At the r2SCAN meta-GGA level, NaInS2 (space group R-3m) shows a volume of the unit cell (hexagonal axes) of 251.9 Å³, a number of formula units Z of 3 and a volume per atom of 20.99 Å³. According to DFT (PBEsol), FeGa2 (space group Fddd) has a unit cell volume (24 atoms) of 305.4 Å³ and a volume per atom of 12.72 Å³.